Calculated properties

We ran r²SCAN+U on MnV2SbO8 (Cmmm) (remark: has imaginary modes) and found that its largest imaginary phonon frequency is -141 cm-1 and its maximum phonon frequency is 800 cm-1.

When Te substituting for Bi in Rb2KAu3Bi2 (R-3m) (1 in 8) is calculated with DD-PBE0 (remark: doubtful: the k-mesh, or the interpolation on it, may be too coarse), the computed largest energy gap near the Fermi level is 0.347 eV, the total spin magnetic moment of the cell is 1 μ_B and the highest spin moment of any atom is 0.122 μ_B.

When KB4N4 (P-6m2) is calculated with r²SCAN+rVV10, the volume is 17.9 Å3/atom.

When Ge2LiNd (Pnma) is calculated with r²SCAN, the average imaginary part of the interband relative permittivity (800–2500 nm) is 19.

We ran r²SCAN+rVV10 on SeSi2 (Cmcm) (evaluated at temperature T = 300 K) and found that its κ_lat (a axis) is 27 W/(m·K), its b-axis lattice thermal conductivity is 2.0 W/(m·K) and its phonon thermal conductivity parallel to c is 32 W/(m·K).

When orthorhombic CuO2Sr (15 GPa) is calculated with PBEsol, the average DOS within approximately ±0.2 eV of the Fermi level is 0.163 states/eV per atom.

We ran an optimally tuned hybrid (PBE-based, with a spin-orbit correction) on half-Heusler RuSbTa and found that its computed smallest vertical gap minus fundamental gap at the optimally tuned hybrid level is 1.12 eV.

We ran r²SCAN on COTi2 (I41/amd) and found that its density of states at the Fermi level is 0.38 per eV per atom.